Crystal & Space group & Theory & Result \\
\hline
α-La₃Al₁₁ & - & r²SCAN & 44 component of the elastic stiffness tensor in Voigt notation 57.0 GPa; 55 component of the elastic stiffness tensor in Voigt notation 59.4 GPa; 66 component of the elastic stiffness tensor in Voigt notation 66.2 GPa \\
Mg₂Au₆Al & P4₂/mnm & r²SCAN & magnitude of CQ(Al) 3.52 MHz; highest zero-field quadrupole resonance frequency of the Al nuclei 0.943 MHz \\